Calculated properties

[r2SCAN+U] RbYMnWO6 (P21): CBM effective mass = 7.10 m_e
[r2SCAN+U] Ni5(SeO3)4Br2 (P-1, triclinic): CBM effective mass = 6.70 m_e
[r²SCAN] Pb5ZnSe6 (C2/m, monoclinic), uniaxial strain ε = +3% along [001]: CBM effective mass = 0.19 m_e
[HSE06+D3(BJ)] Bi3SbS4F4 (Pm, monoclinic): CBM effective mass = 0.51 m_e
[r²SCAN] GeOSe (Cc, monoclinic): CBM effective mass = 0.46 m_e
[AK13] Be3HgZn2Te6 (P3m1) (remark: doubtful): CBM effective mass = 0.63 m_e
[r²SCAN] Ca6RuO8 (Fm-3m): CBM effective mass = 29.00 m_e
[r2SCAN+rVV10] C12H7Cl3 (Cc): CBM effective mass = 6.70 m_e
[r2SCAN+U] 2H-BaMnO3 (P63/mmc): CBM effective mass = 1.70 m_e
[r2SCAN+U] manganese metastannate (MnSnO3) (R-3c, rhombohedral): CBM effective mass = 0.28 m_e
[HISS] RbI (R3m): CBM effective mass = 0.35 m_e; vs measured: RbI (Fm-3m): electron mass = 0.72 m_e (polaron mass, low temperature, cyclotron resonance)
[r2SCAN+rVV10] MgGeO2 (P63mc, hexagonal): CBM effective mass = 0.55 m_e
[r²SCAN] Ag3SF (P21/c): CBM effective mass = 0.68 m_e
[r2SCAN+U] TlFeMo2O8 (P-3m1): CBM effective mass = 3.20 m_e
[GFN1-xTB (tight binding)] Mo2W2S7Te (P3m1, trigonal) (remark: doubtful): CBM effective mass = 0.59 m_e
[BEEF-vdW] Mg2AgAlTe4 (I-42m, tetragonal), biaxially strained by -0.5% in the (100) plane: CBM effective mass = 0.15 m_e